Computed values

2H-gold
functional: DFT-r2SCAN
gold 5d density of states at the Fermi energy per eV per gold atom: 0.085

Ag6LaCa5 [#65]
functional: DFT-r2SCAN
calcium 3d density of states at the Fermi energy per eV per calcium atom: 0.63
lanthanum 5d density of states at the Fermi energy per eV per lanthanum atom: 1.71
lanthanum 4f density of states at the Fermi energy per eV per lanthanum atom: 0.14
silver 4d density of states at the Fermi energy per eV per silver atom: 0.042

La8PtAg2 [C2/m]
functional: DFT-r2SCAN
lanthanum 5d density of states at the Fermi energy per eV per lanthanum atom: 0.82
lanthanum 4f density of states at the Fermi energy per eV per lanthanum atom: 0.099
platinum 5d density of states at the Fermi energy per eV per platinum atom: 0.17
silver 4d density of states at the Fermi energy per eV per silver atom: 0.040

Ga3Mn4Y2C3 [#5]
functional: DFT-r2SCAN
yttrium 4d density of states at the Fermi energy per eV per yttrium atom: 0.33
manganese 3d density of states at the Fermi energy per eV per manganese atom: 0.52
gallium 4s density of states at the Fermi energy per eV per gallium atom: 0.023
gallium 4p density of states at the Fermi energy per eV per gallium atom: 0.16
carbon 2p density of states at the Fermi energy per eV per carbon atom: 0.14

ordered Ba0.05Sr0.95 [#123]
functional: DFT-r2SCAN
barium 5d density of states at the Fermi energy per eV per barium atom: 1.01
strontium 4d density of states at the Fermi energy per eV per strontium atom: 0.54

ZnFe2 [#141]
functional: DFT-r2SCAN
iron 3d density of states at the Fermi energy per eV per iron atom: 0.45
zinc 3d density of states at the Fermi energy per eV per zinc atom: 0.010

Ba7SrAu3 [Cm]
functional: r2SCAN+rVV10
barium 5d density of states at the Fermi energy per eV per barium atom: 0.73
strontium 4d density of states at the Fermi energy per eV per strontium atom: 0.45
gold 5d density of states at the Fermi energy per eV per gold atom: 0.027

Ga4AuCoSc2 [#38]
functional: DFT-r2SCAN
scandium 3d density of states at the Fermi energy per eV per scandium atom: 0.57
cobalt 3d density of states at the Fermi energy per eV per cobalt atom: 0.87
gold 5d density of states at the Fermi energy per eV per gold atom: 0.062
gallium 4s density of states at the Fermi energy per eV per gallium atom: 0.018
gallium 4p density of states at the Fermi energy per eV per gallium atom: 0.20

ordered Sc2BiSb0.5As0.5 [#10]
functional: r2SCAN+rVV10
scandium 3d density of states at the Fermi energy per eV per scandium atom: 0.22
bismuth 6s density of states at the Fermi energy per eV per bismuth atom: 0.001
bismuth 6p density of states at the Fermi energy per eV per bismuth atom: 0.11
antimony 5s density of states at the Fermi energy per eV per antimony atom: 0.001
antimony 5p density of states at the Fermi energy per eV per antimony atom: 0.074
arsenic 4s density of states at the Fermi energy per eV per arsenic atom: 0.001

Rh3SrBAs [#63]
functional: DFT-r2SCAN
strontium 4d density of states at the Fermi energy per eV per strontium atom: 0.16
rhodium 4d density of states at the Fermi energy per eV per rhodium atom: 0.35
boron 2p density of states at the Fermi energy per eV per boron atom: 0.18
arsenic 4s density of states at the Fermi energy per eV per arsenic atom: 0.012
arsenic 4p density of states at the Fermi energy per eV per arsenic atom: 0.35

In4RuBa [#51]
functional: DFT-r2SCAN
barium 5d density of states at the Fermi energy per eV per barium atom: 0.45
ruthenium 4d density of states at the Fermi energy per eV per ruthenium atom: 1.10
indium 5s density of states at the Fermi energy per eV per indium atom: 0.039
indium 5p density of states at the Fermi energy per eV per indium atom: 0.42

SnHf5Ge2 [#140]
functional: DFT-r2SCAN
hafnium 5d density of states at the Fermi energy per eV per hafnium atom: 1.11
tin 5s density of states at the Fermi energy per eV per tin atom: 0.015
tin 5p density of states at the Fermi energy per eV per tin atom: 0.12
germanium 4s density of states at the Fermi energy per eV per germanium atom: 0.012
germanium 4p density of states at the Fermi energy per eV per germanium atom: 0.21

Rh4Er5Ge10 [#127]
functional: DFT-r2SCAN
erbium 5d density of states at the Fermi energy per eV per erbium atom: 0.40
rhodium 4d density of states at the Fermi energy per eV per rhodium atom: 0.37
germanium 4s density of states at the Fermi energy per eV per germanium atom: 0.031
germanium 4p density of states at the Fermi energy per eV per germanium atom: 0.23

Ga8Ru3Y3 [#71]
functional: DFT-r2SCAN
yttrium 4d density of states at the Fermi energy per eV per yttrium atom: 0.43
ruthenium 4d density of states at the Fermi energy per eV per ruthenium atom: 0.76
gallium 4s density of states at the Fermi energy per eV per gallium atom: 0.033
gallium 4p density of states at the Fermi energy per eV per gallium atom: 0.23

Ag2MgSr2 [#15]
functional: DFT-r2SCAN
strontium 4d density of states at the Fermi energy per eV per strontium atom: 0.70
silver 4d density of states at the Fermi energy per eV per silver atom: 0.031

ZnPdRu2Sc4 [#166]
functional: DFT-r2SCAN
scandium 3d density of states at the Fermi energy per eV per scandium atom: 0.53
ruthenium 4d density of states at the Fermi energy per eV per ruthenium atom: 0.34
palladium 4d density of states at the Fermi energy per eV per palladium atom: 0.12
zinc 3d density of states at the Fermi energy per eV per zinc atom: 0.021